At the r²SCAN with spin–orbit coupling level, Ni₂RhCu₂ (space group C2/m, no. 12) shows a spin magnetization of 0.40 T.
According to r²SCAN with spin–orbit coupling, LaCoNiSi₂ (space group I4̄m2, no. 119) has a spin magnetization of 0.20 T.
At the r²SCAN with spin–orbit coupling level, VFe3Ni4 (space group I4/mmm) shows a spin magnetization of 1.16 T.
According to r²SCAN with spin–orbit coupling, SrCo₄B₄ (space group P4₂/n, no. 86) has a spin magnetization of 0.25 T.
At the r²SCAN with spin–orbit coupling level, GdCuW2O8 (space group P-1) shows a spin magnetization of 0.54 T.
According to r²SCAN with spin–orbit coupling, Mn₂As₃ (space group C2/m, no. 12) has a spin magnetization of 0.78 T.
According to r²SCAN with spin–orbit coupling, Sc₆FeTe₂ (space group P6̄2m, no. 189) has a spin magnetization of 0.12 T.
At the r²SCAN with spin–orbit coupling level, FeCoPt (space group Imm2, no. 44) shows a spin magnetization of 1.61 T.
At the r²SCAN with spin–orbit coupling level, BiCu₃O₂(SeO₃)₂Cl (space group Pmmn, no. 59) shows a spin magnetization of 0.16 T.
According to r²SCAN with spin–orbit coupling, MgHf₅Co₆ (space group Immm, no. 71) has a spin magnetization of 0.26 T.
According to r²SCAN with spin–orbit coupling, Fe₁₄GaAl (space group Cmmm, no. 65) has a spin magnetization of 2.19 T.
At the r²SCAN with spin–orbit coupling level, CrNi₁₄Zn (space group P4/mmm, no. 123) shows a spin magnetization of 0.39 T.